Calculated properties

DFT-HSE06 predicts that Nb5Mo (Cmmm, no. 65) has a volume of the conventional unit cell (Z = 2) of 208.4 Å³ and a volume per atom of 17.37 Å³.
HSE06+D3(BJ) gives C4H8N2Te4 (C2/m, no. 12) a cell volume V (Z = 2) of 551.6 Å³.
DFT-PBE predicts that HfSnO4 (P-4m2, no. 115) has a cell volume V (6 atoms) of 70.03 Å³.
MACE-MPA-0 (machine-learned potential) predicts that indium bismuthide (P4/nmm, no. 129) has a cell volume V (4 atoms) of 127.2 Å³.
PET-OMAD-S+D3(BJ) (machine-learned potential) predicts that Mg2Hg3Te4Se (I-4m2, no. 119) has a unit cell volume (20 atoms) of 626.3 Å³ and a volume per atom of 31.32 Å³.
DFT-HSE06 predicts that CaPdAl6 (P4/mmm) has a volume of the unit cell of 154.6 Å³ and a number of formula units Z of 1.
DFT-r2SCAN gives TaRu3 (Pm-3m, no. 221) a cell volume of 58.04 Å³ and a number of formula units Z of 1.
DFT-PBEsol predicts that ScSF (P4/nmm, no. 129) has a cell volume (Z = 2) of 80.19 Å³.
DFT-r2SCAN gives NaLi3Br4 (Pm-3m) a volume of the conventional unit cell (8 atoms) of 179.1 Å³ and a volume per atom of 22.39 Å³.
DFT-r2SCAN gives sodium chlorate (P2_13, no. 198) a conventional cell volume of 279.6 Å³, a number of formula units Z of 4 and a volume per atom of 13.98 Å³.
DFT-PBEsol predicts that ordered Hf0.8Zr0.2C (C2/m, no. 12) has a unit cell volume (20 atoms) of 246.4 Å³.
HSE06+D3 gives HfRuBr6 (P-31m, no. 162) a cell volume V (Z = 1) of 244.2 Å³.
PBE+D3 predicts that In4S3Te3 (Cm, no. 8) has a cell volume V of 564.8 Å³ and a number of formula units Z of 2.
PW91 gives Ti2P4S (P-6m2) a cell volume of 154.5 Å³ and a number of formula units Z of 1.
r²SCAN+U+rVV10 gives MnInI3 (P-6c2) a cell volume V of 373.4 Å³ and a number of atoms in the cell of 10.
DFT-r2SCAN predicts that CaMg14Hf (P-6m2, no. 187) has a volume of the unit cell (16 atoms) of 375.2 Å³.
DFT (LDA) gives CdSnTe2 (P4/mmm, no. 123) a unit cell volume of 111.4 Å³ and a number of atoms in the cell of 4.
SevenNet-l3i5 (machine-learned potential) predicts that TiIrO4 (Pmmm, no. 47) has a unit cell volume (24 atoms) of 261.1 Å³.
SevenNet-l3i5 (machine-learned potential) gives ordered In0.5Sc0.5N (P4/mmm, no. 123) a conventional cell volume (4 atoms) of 49.21 Å³.
DFT-PBEsol predicts that Pt2Al (I4/mmm, no. 139) has a volume of the unit cell (6 atoms) of 86.38 Å³ and a volume per atom of 14.40 Å³.
DFT (LDA) gives CsRbAgBiBr6 (P4mm) a unit cell volume of 339.5 Å³ and a number of atoms in the cell of 10.
DFT (LDA) predicts that rutile GeO2 (P42/mnm) has a cell volume V (Z = 2) of 55.19 Å³ and a volume per atom of 9.199 Å³.
DFT-HSE06 predicts that Sn3HfO8 (C222, no. 21) has a volume of the conventional unit cell of 328.6 Å³ and a number of formula units Z of 2.
r²SCAN+rVV10 gives NaPtCu (Imma, no. 74) a volume of the unit cell (Z = 4) of 192.2 Å³.
DFT-r2SCAN gives Ba2ZnP2 (Cmc21) a unit cell volume of 601.9 Å³ and a number of formula units Z of 4.
DFT-r2SCAN gives La2Mg4NiAg (Amm2) a conventional cell volume (16 atoms) of 382.4 Å³ and a volume per atom of 23.90 Å³.
DFT-HSE06 gives BeCdGeS3O (P1) a unit cell volume of 131.7 Å³, a number of formula units Z of 1 and a volume per atom of 18.81 Å³.
DFT-r2SCAN gives Lu4S5 (I4/m) a volume of the unit cell (18 atoms) of 383.8 Å³ and a volume per atom of 21.32 Å³.
vdW-DF-cx gives NiCu3Ag2 (P-3m1) a unit cell volume of 79.19 Å³ and a number of atoms in the cell of 6.
HSEsol gives orthorhombic silver sulfate (Fddd, no. 70) a unit cell volume (Z = 8) of 751.0 Å³ and a volume per atom of 13.41 Å³.
r²SCAN+rVV10 gives Cu6TaNbTe8 (P-4m2) a cell volume V of 411.2 Å³, a number of atoms in the cell of 16 and a volume per atom of 25.70 Å³.
r²SCAN+U+rVV10 predicts that CoWI5 (Ama2, no. 40) has a volume of the conventional unit cell (Z = 4) of 1097 Å³.